DFT results

At the r2SCAN shifted to the HSE06 gap level, BiPO4 [Pmn21] shows a static index of refraction (electronic only) of 1.96, a high-frequency relative permittivity of 3.85, a RI at 589 nm of 2.01, a zero-frequency electronic birefringence Δn(0) of 0.010, a birefringence value (Δn) at λ = 589 nm of 0.006 and an Abbe's number of 30.

According to PET-MAD-S 1.6 (machine-learned potential), Li2LaRh [Cmcm] has a bulk modulus K of 40 GPa.

At the r2SCAN with HSE06 band edges level, the H interstitial (H_i) in AgInS2 [R-3m] (growth conditions giving the lowest defect formation energy) shows an E_f(q = +1, EF = E_VBM) of 0.62 eV and an E_f(q = 0, EF = E_VBM) of 1.51 eV.

At the r²SCAN level, YPd6Ga [P4/mmm] shows a V/N of 15.9 Å³/atom.

At the LDA level, a two-dimensional (2D) nanosheet of BSe (bilayer, parallel stacking, Se over Se) shows a bilayer binding energy of 0.058 J m-2.

According to r²SCAN, BeAg2SnTe3S [P1] has an E_f of -0.30 eV per atom.

According to PBE0, Zn on Al's site next to a vacancy of Al in wurtzite AlN [P63mc] (remark: Zn_Al–v_Al(-4) may not be converged; Zn_Al–v_Al can rearrange into a lower defect) has a (3−/4−) transition level above the valence band of 3.88 eV.

At the r2SCAN+rVV10 level, Bi2SnTe5 [P4/mmm] shows a V/N of 31.4 Å³/atom.

According to r²SCAN, La5CuTi2O7S5 [Pnma] has an energy separation between the two highest valence bands of 0.00 eV.

At the r²SCAN level, the (110) surface of PdH [Fm-3m] (ending in PdH over PdH) shows a change in distance of the outermost Pd atoms from the slab midplane on relaxation of -0.10 angstrom and a change in distance of the outermost H atoms from the slab midplane on relaxation of -0.24 angstrom.

According to r2SCAN+rVV10, C9H8N2O7S [P-1] has an E_hull of 309 meV atom⁻¹, an atomisation energy per atom of 4.90 eV per atom and a theoretical density of 1.90 g/cm3.

At the r²SCAN level, Na5AmO6 [C2/m] shows an energy difference between the first and second conduction bands of 0.03 eV and an energy separation between the two highest valence bands of 0.88 eV.

According to r²SCAN, Y2SiSe [R-3m] has an E_f of -1.51 eV per atom.

According to r²SCAN, Y2HfP3 [I4/mmm] has an yttrium 4d density of states at the Fermi energy per eV per yttrium atom of 0.27, a hafnium 5d density of states at the Fermi energy per eV per hafnium atom of 0.52 and a phosphorus 3p density of states at the Fermi energy per eV per phosphorus atom of 0.089.

According to r²SCAN, YFe2Ge2 [I4/mmm] has an average self-force constant of Y of 114 N/m, an average self-force constant of Fe of 131 N/m and an average self-force constant of Ge of 169 N/m.

At the r²SCAN level, Pd9Ge2Bi [P4/mmm] shows a volume-normalised absorption cross-section of a small spherical particle in water over 400–700 nm of 11 μm²/μm³ and a volume-normalised absorption cross-section of a small spherical particle in water over 700–1350 nm of 2.4 μm²/μm³.

At the HSE06 level, ZnRe2N4 [Imm2] shows a theoretical Eg of 0.71 eV.

At the r2SCAN+rVV10 level, TaS2 [R-3m] shows a density of states at the Fermi level with spin-orbit coupling of 0.49 per eV per atom and a binding energy per atom relative to free atoms (SOC included) of 5.84 eV per atom. In the lab, TaS2 (phase not stated) shows a cohesive energy of 5.87 eV per atom.

According to PBE0, CaZnF4 [I41/a] has a theoretical Eg of 8.39 eV.

According to r²SCAN, Mg7V8O15 [Immm] has a theoretical density of 4.70 g/cm3, a formation energy ΔEcp relative to the most competing phases of 34 meV atom⁻¹ and an atomisation energy per atom of 5.63 eV per atom.

According to r²SCAN, Ca on Al's site next to a vacancy of O in alpha-Al2O3 [R-3c] has a lowest energy found at a separation of 3.22 Å relative to the nearest-neighbor pair (charge state +1) of 1.51 eV, a lowest energy found at a separation of 3.43 Å relative to the nearest-neighbor pair (charge state +1) of 1.55 eV, a lowest energy found at a separation of 3.56 Å relative to the nearest-neighbor pair (charge state +1) of 1.45 eV, a lowest energy found at a separation of 3.86 Å relative to the nearest-neighbor pair (charge state +1) of 1.24 eV, a lowest energy found at a separation of 4.16 Å relative to the nearest-neighbor pair (charge state +1) of 0.63 eV and a lowest energy found at a separation of 4.33 Å relative to the nearest-neighbor pair (charge state +1) of 1.14 eV.

At the HSE06 level, MgCd2Te3 [Pm] shows a V/N of 34.8 Å³/atom.

At the r2SCAN+rVV10 level, C11H12ClNO4 [P-1] shows an elastic stiffness C45 of 1.0 GPa, an elastic stiffness C46 of -1.0 GPa and an elastic stiffness C56 of -2.4 GPa.

According to r²SCAN, FeNiIr4Ga2 [P4/mmm] has an avg. Bader vol. (Fe) of 9.1 Å³, an avg. Bader vol. (Ni) of 9.6 Å³, an avg. Bader vol. (Ir) of 17.4 Å³ and an avg. Bader vol. (Ga) of 9.7 Å³.